- CaAuZn2Sn (I4mm): DFT (PBEsol) ρλ product along [001] 10.87 10⁻¹⁶ Ω m²
- CuPdCa2P2 (P-6m2, No. 187): r2SCAN meta-GGA ρλ product along [001] 30860 10⁻¹⁶ Ω m²
- SnNiZr4 (I422, No. 97), same cell size and shape as Zr4NiGe: DFT (PBEsol) ρλ product along [001] 14.76 10⁻¹⁶ Ω m²
- ScZr3Al2 (P-4m2): DFT (PBEsol) ρλ product along [001] 24.87 10⁻¹⁶ Ω m²
- NiPdGe (P4/nmm, No. 129), under uniaxial strain of +1% in the [001] direction, other dimensions fixed: r2SCAN meta-GGA ρλ product along [001] 31.88 10⁻¹⁶ Ω m², strain energy 1.269 meV per atom, uniaxial stress σ (positive in tension) 2.929 GPa
- L10 PdAu: r2SCAN-L ρλ product along [001] 9.231 10⁻¹⁶ Ω m²
- Zr3NbAg2 (P4/mmm), on the lattice of Zr3NbPd2: r2SCAN meta-GGA ρλ product along [001] 15.96 10⁻¹⁶ Ω m²
- Cd5Mg (P-62m, No. 189): r2SCAN meta-GGA ρλ product along [001] 10.58 10⁻¹⁶ Ω m²
- Al2Rh3La (P6/mmm, No. 191): r2SCAN meta-GGA ρλ product along [001] 5.490 10⁻¹⁶ Ω m²
- La2Rh3Ge (R-3m), on the lattice of Y2Rh3Ge: DFT (PBEsol) ρλ product along [001] 9.643 10⁻¹⁶ Ω m²